DFT results

crystal	symmetry	case	functional	remark	result
PuCu5Br12	C2/m, No. 12	-	r2SCAN+U+rVV10	-	mean atoms-in-molecules (AIM) charge on Cu 0.73 e; mean atoms-in-molecules (AIM) charge on Pu 2.01 e; mean atoms-in-molecules (AIM) charge on Br -0.47 e
cristobalite-like GeSe2	I-42d, No. 122	vanadium dopant on a germanium site	r2SCAN+rVV10 with HSE06 band edges	-	ZPL position for hole capture by a center of charge -1 1.31 eV; relaxation energy for hole capture in charge state -1 0.26 eV; mean phonon energy Eph for capture of a hole by the -1 charge state 24 meV; S (Huang–Rhys, lower bound) for h⁺ capture at q = -1 10.7; classical barrier height Eb for nonradiative h⁺ capture at q = -1 1.09 eV; PL band maximum ħω_max for radiative capture of a VBM hole in charge state -1 1.06 eV
D03 WTa3	-	-	DFT-PBEsol	-	modulus of rigidity (G) 77 GPa; E 208 GPa
Al2Ba2KF11	I4/mmm, No. 139	-	DFT-r2SCAN	-	distance to the convex hull 16 meV atom⁻¹; cohesive energy per atom 5.30 eV atom⁻¹; crystallographic density Dx 3.86 g/cm^3
C10H13N5OS	C2	-	r2SCAN+rVV10 shifted to the HSE06 gap	-	refractive index n for 589 nm light polarised at 34° to the c axis 1.64; refractive index for 589 nm light polarised parallel to the b-axis 1.88; 589 nm refractive index along an indicatrix axis inclined at 28° to a 2.04
NiCoIn2Sb2	R3m, No. 160	-1% biaxial strain in the (10-10) plane	DFT-PBEsol	-	density of states N(E) averaged over approximately EF ± 0.2 eV 0.349 states/eV per atom; energy relative to the unstrained structure 1.899 meV atom⁻¹; average in-plane normal stress (+ tensile, − compressive) -1.612 GPa
Ga2In2Te5Se	Cm, No. 8	-	PBEsol+D3	doubtful: it includes the strain energy of another functional's geometry	ΔEf -0.28 eV atom⁻¹
ScRhP	Pnma	-	DFT-r2SCAN	-	average Bader volume per Sc atom 10.2 Å³; average Bader volume per Rh atom 17.7 Å³; average Bader volume per P atom 17.3 Å³
ordered Ge0.4375Si0.5625	P1, No. 1	-	DFT-r2SCAN	-	∂Eg/∂p -17.5 meV/GPa; computed volumetric deformation potential of the energy gap 1.51 eV; computed direct band gap deformation potential ∂Eg,dir/∂ln V 1.72 eV; bulk modulus −V(∂P/∂V) 86.0 GPa
GaAg3Ca2Ge4	P-4m2, No. 115	-	DFT-r2SCAN	-	wavelength at the reflectance minimum 560 nm; reflectance at the local minimum of the reflection spectrum 49 %
CdAc2Cl8	C2/m, No. 12	-	r2SCAN+rVV10	-	shortest Cd–Cl distance 2.62 Å; shortest Ac–Cl distance 2.86 Å
ZrAu2Zn	Pmmn	-	DFT-r2SCAN	-	11 component of the elastic stiffness tensor in Voigt notation 193 GPa; 12 component of the elastic stiffness tensor in Voigt notation 133 GPa; 13 component of the elastic stiffness tensor in Voigt notation 110 GPa; 22 component of the elastic stiffness tensor in Voigt notation 143 GPa; 23 component of the elastic stiffness tensor in Voigt notation 141 GPa; 33 component of the elastic stiffness tensor in Voigt notation 190 GPa
NiCoFeTa	Pmmm, No. 47	-	DFT-r2SCAN	-	ρλ product along the least favorable axis 18.7 ×10⁻¹⁶ Ω m²; spin polarisation of the current -51 %
Cu2Pt4La3	C2/m, No. 12	-	DFT-r2SCAN	-	CIELAB lightness 76; a* coordinate in CIELAB color space -4; CIELAB b* (+ yellow, − blue) -2; C* value in CIELAB color space 4
CaCsCO3F	P-6m2, No. 187	on the lattice of CsSrCO3F	HSE06+BSE	-	binding energy of the lowest zero-momentum exciton 1.724 eV; RI at 589 nm (incl. excitons) 1.675
TaRb3Po2S2	Fmm2, No. 42	-	r2SCAN+rVV10	-	distance to the convex hull 80 meV atom⁻¹; cohesive energy per atom 3.82 eV atom⁻¹; crystallographic density Dx 4.89 g/cm^3; formation energy with SOC -1.041 eV atom⁻¹